DFT results

crystal, method, remark, result
"glassy TiO2-Al2O3-HfO2 (33.9 mol% HfO2 and 17 mol% Al2O3, balance TiO2)", r2SCAN with HSE06's shift, a learned potential made the glass, calculated optical band gap (Tauc) 4.400 eV; n at 633 nm 2.115
amorphous As45In15Se40, r2SCAN with HSE06's shift, "a learned potential made the glass; this method failed a lab check: Tauc gap, between like materials", calculated optical band gap (Tauc) 1.126 eV